DFT results

[MACE-MPA-0 (machine-learned potential)] tetragonal NaBiS2 (sodium bismuth sulfide) (#123): cell volume (Z = 1) = 93.73 Å³
[DFT (r2SCAN)] alpha-germanium telluride: cell volume (hexagonal axes) = 167.6 Å³, number of formula units Z = 3
[DFT-PBEsol] rhombohedral intermetallic Cd4La3CePd8 (#166): cell volume (hexagonal axes) = 1007 Å³, number of atoms in the cell = 48
[rev-vdW-DF2] antiperovskite Sc3AlC (#221): cell volume = 90.42 Å³, number of atoms in the cell = 5
[hybrid DFT (HSE06)] rhombohedral niobium chromium carbide (NbCr2C2) (#166): cell volume (hexagonal axes) = 153.2 Å³, number of formula units Z = 3
[DFT-PBEsol] rhombohedral zirconium tantalum germanide (ZrTaGe2) (#166): cell volume (hexagonal axes) = 223.1 Å³, number of atoms in the cell = 12
[DFT-PBEsol] antifluorite Rb2Se (Fm-3m): cell volume = 500.7 Å³, number of formula units Z = 4
[PET-OMAD-S+D3(BJ) (machine-learned potential)] rhombohedral sodium platinum selenide (NaPt2Se3) (#166) (remark: doubtful: it relaxed to a cell whose proportions differ from the given one's by over 8%): cell volume (hexagonal axes) = 746.9 Å³, number of atoms in the cell = 36, volume per atom = 20.75 Å³